Simulation summary

Crystal & Space group & Case & Functional & Result \\
\hline
AlAgSiS₄ & No. 82 & - & DFT-HSE06 & electronic contribution to the dielectric constant 4.76; index of refraction (n) 2.18; birefringence Δn 0.016; reflectance R (hν < Eg) 0.138; αel 20.6 Å³ per formula unit \\
BiSeO₃Cl & No. 62 & T = 300 K & DFT-r2SCAN & upper cut-off frequency enclosing 50% of the integrated spectral thermal conductivity κ(ω) 35 1/cm; upper cut-off frequency enclosing 90% of the integrated spectral thermal conductivity κ(ω) 234 1/cm \\